Simulation summary

Heusler TiNi<sub>2</sub>In by r2SCAN+rVV10 → conventional cell volume 221.0 Å³, number of atoms in the cell 16
C<sub>14</sub>H<sub>12</sub>Br<sub>4</sub> (P-1) by r2SCAN+D3(BJ) → conventional cell volume 365.0 Å³, number of formula units Z 1
W<sub>2</sub>In<sub>2</sub>BC (Amm2) by GGA-PBEsol → conventional cell volume (Z = 2) 174.1 Å³, volume per atom 14.51 Å³
LaWO<sub>3</sub> (Pnma) by HSE06 hybrid DFT → conventional cell volume 262.4 Å³, number of formula units Z 4
MgAg<sub>2</sub>ZrSe<sub>4</sub> (I-4) by GGA-PBEsol → conventional cell volume (Z = 2) 424.6 Å³, volume per atom 26.53 Å³
CoNi3Si8 (R-3m) by GGA-PBE → conventional cell volume (hexagonal axes) 475.3 Å³, number of atoms in the cell 36, volume per atom 13.20 Å³
CdPb<sub>2</sub>S<sub>2</sub>Se (I4/mmm) by r2SCAN meta-GGA → conventional cell volume 306.7 Å³, number of atoms in the cell 12
La<sub>2</sub>MgHfO<sub>6</sub> (I4/m) by GGA-PBE → conventional cell volume (20 atoms) 265.2 Å³, volume per atom 13.26 Å³
Pd<sub>4</sub>Te<sub>5</sub>Se<sub>3</sub> (R3) by PET-OMAD-S (machine-learned potential) → conventional cell volume (hexagonal axes) 795.6 Å³, number of formula units Z 3
TiO2 (P42/nmc) by AM05 → conventional cell volume 58.21 Å³, number of atoms in the cell 6
YLuIn2O6 (P-3m1) by GGA-PBEsol → conventional cell volume (Z = 1) 138.0 Å³
ZrTi3N2 (Amm2) by GGA-PBEsol → conventional cell volume 155.4 Å³, number of formula units Z 2
Mg<sub>5</sub>NiPd<sub>4</sub> (P4/mmm) by r2SCAN meta-GGA → conventional cell volume (Z = 1) 152.9 Å³, volume per atom 15.29 Å³
Hg<sub>2</sub>Zn<sub>3</sub>Se<sub>5</sub> (P2<sub>1</sub>) by r2SCAN+rVV10 → conventional cell volume (20 atoms) 496.0 Å³
Ti<sub>4</sub>VCrC<sub>6</sub> (P2/m) by r2SCAN meta-GGA → conventional cell volume (12 atoms) 116.0 Å³
SrLa3Te4 (Cmmm) by r2SCAN+rVV10 → conventional cell volume 548.5 Å³, number of atoms in the cell 16, volume per atom 34.28 Å³
In<sub>3</sub>Ge<sub>2</sub> (P2<sub>1</sub>/m) by r2SCAN meta-GGA → conventional cell volume (40 atoms) 1039 Å³
Co (Fm-3m) by revPBE → conventional cell volume 44.49 Å³, number of atoms in the cell 4
Y<sub>2</sub>Ni<sub>4</sub>Ge<sub>3</sub>P (P4mm) by r2SCAN meta-GGA → conventional cell volume 153.9 Å³, number of formula units Z 1
Cu5Zn6S9 (P3m1) by r2SCAN meta-GGA → conventional cell volume (Z = 1) 356.2 Å³, volume per atom 17.81 Å³
hexagonal trilithium antimonide (P6<sub>3</sub>/mmc) by GGA-PBEsol → conventional cell volume (8 atoms) 154.2 Å³
BaMg<sub>2</sub>P<sub>2</sub> (P-3m1) by PET-OMat-S+D3(BJ) (machine-learned potential) → conventional cell volume (5 atoms) 122.3 Å³
BaSrZr<sub>2</sub>O<sub>6</sub> (Amm2) by rigid-ion Morse (force field) (remark: doubtful) → conventional cell volume 291.5 Å³, number of formula units Z 2
Ti<sub>5</sub>Co (P4/mmm) by AM05 → conventional cell volume 90.99 Å³, number of atoms in the cell 6